First-principles data

At the DFT-r2SCAN level, Sc5MgPd6 [Immm] shows a states at the Fermi level per eV per atom of its element (Sc 3d) of 0.66 and a states at the Fermi level per eV per atom of its element (Pd 4d) of 0.16.

At the r2SCAN+rVV10 level, Li4Ba3Sb4 [Immm, #71] shows a states at the Fermi level per eV per atom of its element (Ba 5d) of 0.076, a states at the Fermi level per eV per atom of its element (Sb 5s) of 0.007 and a states at the Fermi level per eV per atom of its element (Sb 5p) of 0.10.

According to DFT-r2SCAN, SrCaCu2Zn2 [P-3m1, #164] has a states at the Fermi level per eV per atom of its element (Sr 4d) of 0.64, a states at the Fermi level per eV per atom of its element (Ca 3d) of 0.45, a states at the Fermi level per eV per atom of its element (Cu 3d) of 0.059 and a states at the Fermi level per eV per atom of its element (Zn 3d) of 0.006.

According to DFT-r2SCAN, Pd6In2Te [P-62m, #189] has a states at the Fermi level per eV per atom of its element (Pd 4d) of 0.16, a states at the Fermi level per eV per atom of its element (In 5s) of 0.079, a states at the Fermi level per eV per atom of its element (In 5p) of 0.19, a states at the Fermi level per eV per atom of its element (Te 5s) of 0.043 and a states at the Fermi level per eV per atom of its element (Te 5p) of 0.31.

At the DFT-r2SCAN level, Sc5Mg2Ni2Cu [P4/mbm, #127] shows a states at the Fermi level per eV per atom of its element (Sc 3d) of 0.80, a states at the Fermi level per eV per atom of its element (Ni 3d) of 0.14 and a states at the Fermi level per eV per atom of its element (Cu 3d) of 0.062.

According to DFT-r2SCAN, Sc3RhGa2AlSn2 [Amm2, #38] has a states at the Fermi level per eV per atom of its element (Sc 3d) of 0.55, a states at the Fermi level per eV per atom of its element (Rh 4d) of 0.21, a states at the Fermi level per eV per atom of its element (Ga 4s) of 0.021, a states at the Fermi level per eV per atom of its element (Ga 4p) of 0.13, a states at the Fermi level per eV per atom of its element (Al 3p) of 0.11 and a states at the Fermi level per eV per atom of its element (Sn 5s) of 0.009.

According to DFT-r2SCAN, CrPd [Pnma] has a states at the Fermi level per eV per atom of its element (Cr 3d) of 1.11 and a states at the Fermi level per eV per atom of its element (Pd 4d) of 0.56.

According to DFT-r2SCAN, NiIrZn [C2/m, #12] has a states at the Fermi level per eV per atom of its element (Ni 3d) of 0.80, a states at the Fermi level per eV per atom of its element (Ir 5d) of 0.70 and a states at the Fermi level per eV per atom of its element (Zn 3d) of 0.015.

At the DFT-r2SCAN level, La2Au12Al7 [P-6, #174] shows a states at the Fermi level per eV per atom of its element (La 5d) of 0.88, a states at the Fermi level per eV per atom of its element (La 4f) of 0.096, a states at the Fermi level per eV per atom of its element (Au 5d) of 0.091 and a states at the Fermi level per eV per atom of its element (Al 3p) of 0.44.

According to DFT-r2SCAN, Y3Rh9Ga3Si2 [P-62m, #189] has a states at the Fermi level per eV per atom of its element (Y 4d) of 0.29, a states at the Fermi level per eV per atom of its element (Rh 4d) of 0.40, a states at the Fermi level per eV per atom of its element (Ga 4s) of 0.021, a states at the Fermi level per eV per atom of its element (Ga 4p) of 0.31 and a states at the Fermi level per eV per atom of its element (Si 3p) of 0.14.

At the DFT-r2SCAN level, CoIrS4 [P21/c, #14] shows a states at the Fermi level per eV per atom of its element (Co 3d) of 0.10, a states at the Fermi level per eV per atom of its element (Ir 5d) of 0.059 and a states at the Fermi level per eV per atom of its element (S 3p) of 0.099.

At the DFT-r2SCAN level, BaMg6In4 [P-6m2, #187] shows a states at the Fermi level per eV per atom of its element (Ba 5d) of 0.39, a states at the Fermi level per eV per atom of its element (In 5s) of 0.039 and a states at the Fermi level per eV per atom of its element (In 5p) of 0.50.

According to DFT-r2SCAN, Ti2Cu2Zn [Cmmm, #65] has a states at the Fermi level per eV per atom of its element (Ti 3d) of 1.19, a states at the Fermi level per eV per atom of its element (Cu 3d) of 0.11 and a states at the Fermi level per eV per atom of its element (Zn 3d) of 0.016.

According to DFT-r2SCAN, Sr2GaSn [Amm2, #38] has a states at the Fermi level per eV per atom of its element (Sr 4d) of 0.30, a states at the Fermi level per eV per atom of its element (Ga 4s) of 0.010, a states at the Fermi level per eV per atom of its element (Ga 4p) of 0.49, a states at the Fermi level per eV per atom of its element (Sn 5s) of 0.002 and a states at the Fermi level per eV per atom of its element (Sn 5p) of 0.17.

At the DFT-r2SCAN level, VNi6Pt2 [C2/m, #12] shows a states at the Fermi level per eV per atom of its element (V 3d) of 0.97, a states at the Fermi level per eV per atom of its element (Ni 3d) of 0.93 and a states at the Fermi level per eV per atom of its element (Pt 5d) of 0.38.

At the DFT-r2SCAN level, Y4PtS2 [Cmcm] shows a states at the Fermi level per eV per atom of its element (Y 4d) of 0.62, a states at the Fermi level per eV per atom of its element (Pt 5d) of 0.14 and a states at the Fermi level per eV per atom of its element (S 3p) of 0.057.

According to r2SCAN+rVV10, La4Sb2AsS [P2/m, #10] has a states at the Fermi level per eV per atom of its element (La 5d) of 0.42, a states at the Fermi level per eV per atom of its element (La 4f) of 0.065, a states at the Fermi level per eV per atom of its element (Sb 5s) of 0.001, a states at the Fermi level per eV per atom of its element (Sb 5p) of 0.084, a states at the Fermi level per eV per atom of its element (As 4s) of 0.002 and a states at the Fermi level per eV per atom of its element (As 4p) of 0.067.

At the DFT-r2SCAN level, Ti4TaBi [P-1, #2] shows a states at the Fermi level per eV per atom of its element (Ti 3d) of 0.74, a states at the Fermi level per eV per atom of its element (Ta 5d) of 0.52, a states at the Fermi level per eV per atom of its element (Bi 6s) of 0.029 and a states at the Fermi level per eV per atom of its element (Bi 6p) of 0.12.

According to DFT-r2SCAN, CaPd2Sn2 [P4/nmm, #129] has a states at the Fermi level per eV per atom of its element (Ca 3d) of 0.37, a states at the Fermi level per eV per atom of its element (Pd 4d) of 0.24, a states at the Fermi level per eV per atom of its element (Sn 5s) of 0.053 and a states at the Fermi level per eV per atom of its element (Sn 5p) of 0.52.

At the DFT-r2SCAN level, CaY2MgAu4 [R-3m, #166] shows a states at the Fermi level per eV per atom of its element (Ca 3d) of 0.34, a states at the Fermi level per eV per atom of its element (Y 4d) of 0.83 and a states at the Fermi level per eV per atom of its element (Au 5d) of 0.065.

According to DFT-r2SCAN, V2Mn3CoGa2 [R3m, #160] has a states at the Fermi level per eV per atom of its element (V 3d) of 0.58, a states at the Fermi level per eV per atom of its element (Mn 3d) of 0.36, a states at the Fermi level per eV per atom of its element (Co 3d) of 0.53, a states at the Fermi level per eV per atom of its element (Ga 4s) of 0.029 and a states at the Fermi level per eV per atom of its element (Ga 4p) of 0.25.

According to DFT-r2SCAN, Ca8N [Fm-3m] has a states at the Fermi level per eV per atom of its element (Ca 3d) of 0.56 and a states at the Fermi level per eV per atom of its element (N 2p) of 0.11.

At the DFT-r2SCAN level, PdPt4InGe [P4/mmm, #123] shows a states at the Fermi level per eV per atom of its element (Pd 4d) of 0.25, a states at the Fermi level per eV per atom of its element (Pt 5d) of 0.32, a states at the Fermi level per eV per atom of its element (In 5s) of 0.14, a states at the Fermi level per eV per atom of its element (In 5p) of 0.13, a states at the Fermi level per eV per atom of its element (Ge 4s) of 0.032 and a states at the Fermi level per eV per atom of its element (Ge 4p) of 0.27.

According to DFT-r2SCAN, Zr2MnNi2 [Immm] has a states at the Fermi level per eV per atom of its element (Zr 4d) of 1.11, a states at the Fermi level per eV per atom of its element (Mn 3d) of 0.45 and a states at the Fermi level per eV per atom of its element (Ni 3d) of 0.45.